Calculated properties

According to r2SCAN+rVV10, C12H8Cl3NO2S [P-1] has a formation energy relative to the convex hull of 303 meV per atom, an E<sub>coh</sub> per atom of 4.92 eV per atom and a mass density of 1.71 g cm⁻³.